With HSE06+D3(BJ), we obtain for a free-standing 2D crystal of UO₂F₂ (uranyl difluoride) (No. 166) (thickness of 3 layers) a computed band gap of 5.02 eV.
Calculations on Ni2 Sn1 Zn1 (No. 225) with r²SCAN yield a C11 of 177 GPa, a C12 of 146 GPa and a C44 of 76.4 GPa.
Calculations on BaCaLaSbO6 (P-1) with HSE06 yield a computed band gap of 5.39 eV.
With HSE06, we obtain for C₁₀H₈Br₂CdCl₂N₂ (No. 14) a computed band gap of 4.17 eV.
Calculations on Bi3 F17 Sr4 (No. 1) with r²SCAN yield a Bader volume averaged over Sr sites of 16.3 Å^3, a Bader volume averaged over Bi sites of 15.5 Å^3 and a Bader volume averaged over F sites of 13.6 Å^3.
Calculations on Np-237 Mossbauer data on K2 Np2 Se5 (No. 64) with r²SCAN+rVV10 yield a Np Mössbauer shift δ (w.r.t. NpAl₂) of 4 mm/s.
Calculations on Hg3 Zr5 (No. 123) with r²SCAN yield a volume-normalized absorption cross section of a small nanosphere in water (400–700 nm) of 15 μm²/μm³ and a volume-normalized absorption cross section of a small nanosphere in water (700–1350 nm) of 5.5 μm²/μm³.
Calculations on RbSr2PuBr8 (P2/m) with r²SCAN+rVV10 yield an unsigned on-site spin magnetic moment (Pu, w/ SOC) of 4.65 μ_B and a total spin magnetic moment with spin-orbit coupling of 4.86 μB per formula unit.
Calculations on Ge2VF8 (P-1) with r²SCAN+U+rVV10 yield a B/G ratio of 1.84, a compressional wave velocity of 2.81 km/s, a shear wave velocity of 1.58 km/s, a mean sound velocity v_m of 1.75 km/s, a T_D of 213 K and a theoretical minimum κ_L of 0.55 W/m·K.
Calculations on Y8PdAg2 (C2/m) with r²SCAN yield a principal EFG component V_zz at the Pd site of -4.14 ×10²¹ V/m², a (V_xx − V_yy)/V_zz at the Pd site of 0.54, a size of the Pd NMR quadrupolar coupling C_Q of 66.1 MHz, a highest ν_NQR(Pd) of 18.9 MHz, a principal EFG component V_zz at the Ag site of -9.73 ×10²¹ V/m² and a (V_xx − V_yy)/V_zz at the Ag site of 0.60.
With r²SCAN, we obtain for anti-rutile dititanium nitride a free-carrier plasma frequency of 3.94 eV, an RMS Fermi velocity of 4.02 ×10⁵ m/s, a ρ_0 × λ of 13.0 ×10⁻¹⁶ Ω m², an ω_p,min of 3.14 eV, a largest principal plasma frequency of 5.19 eV and a ρλ along the most favorable axis of 7.43 ×10⁻¹⁶ Ω m².
Calculations on glassy Ge₁₃Sb₈Te₇₉ with r²SCAN+rVV10 (remark: a learned potential made the glass; its conductivities tend to be high) yield a Cahill-Watson-Pohl minimum thermal conductivity at room temperature of 0.23 W/m·K, a glass-limit thermal conductivity from Cahill's formula for T ≫ Θ_D of 0.23 W/m·K, a longitudinal sound velocity of 2.17 km/s and a transverse sound velocity v_t of 1.14 km/s.
Calculations on Pd2 Sc1 Zn2 (No. 12) with r²SCAN (remark: elastically unstable) yield a C44 of 20.1 GPa, a C55 of 38.6 GPa, a C66 of 24.5 GPa, a C15 of -22.1 GPa, a C25 of -27.2 GPa and a C35 of -9.7 GPa.
Calculations on Ca1 O4 Ru1 Sr1 (No. 107) with r²SCAN yield a B_0 of 152 GPa.
With PBEsol, we obtain for Bi1 Mn2 O6 Y1 (No. 146) (using the Mg₂YBiO₆ cell parameters) a largest on-site spin moment of 3.629 μ_B.
With r²SCAN+SOC, we obtain for Nb2FeIr5 (Amm2) an orbital moment μ_L of Fe for spins parallel to the a axis of 0.074 μ_B.
Calculations on (CH₄)₂(S₆) (No. 147) with HSE06 yield a computed smallest direct gap of 3.54 eV.
With r²SCAN, we obtain for Mg4 Ni1 (No. 72) an E_f of -0.05 eV per atom.
Calculations on Cr2TiO5 (Cmcm) (at 300 K) with r²SCAN+U yield a lattice thermal conductivity κ_L in the a direction of 31 W/m·K, a κ_L along b of 29 W/m·K and a c-axis lattice thermal conductivity of 32 W/m·K.
With r²SCAN, we obtain for WNiBe (Ama2) a B_0 of 260 GPa.
With rVV10, we obtain for a free-standing 2D crystal of At2 Cd1 (No. 166) (thickness of 4 layers) a cleaving energy of 0.32 J/m^2.
With PBEsol+DMFT, we obtain for Ca1 Ni1 O2 (No. 123) (at 8 gigapascals) a maximum dynamically screened moment of a d shell in the paramagnetic state of 1.402 μ_B and a maximum short-time (τ = 0) d-shell moment of 1.640 μ_B.
Calculations on Ag2 S3 Se1 Sn1 Sr1 (No. 1) with r²SCAN+rVV10 yield an average electron effective mass of 0.29 mₑ.
With r²SCAN, we obtain for Mg1 O2 Zn1 (No. 12) (-3% [010] uniaxial strain) a largest Mg–ligand distance in the first coordination shell of 2.136 Å and a mean strain normal to the load axis of 0.773 %.